1. CuFTe₂ (P2₁/c, monoclinic): optB86b-vdW magnetic moment 0.00 μB per formula unit
2. GeIn₂Ni₃ (P6/mmm, hexagonal): DFT-r2SCAN (remark: the magnetic order is undecided) magnetic moment 0.5 μB/formula unit
3. T-La2CuO4 (I4/mmm): DFT-r2SCAN total spin moment 0.00 μB/formula unit
4. AlF₄In (I4/mcm, tetragonal): DFT-r2SCAN net magnetic moment 0.00 μB per formula unit